Calculated properties

r2SCAN+rVV10 predicts that Mg3 Sn1 Te4 (No. 121) has a unit cell volume (Z = 2) of 577.6 Å³.

r2SCAN+U predicts that FrCoFeO4 (F-43m) has a unit cell volume of 574.3 Å³ and a number of formula units Z of 4.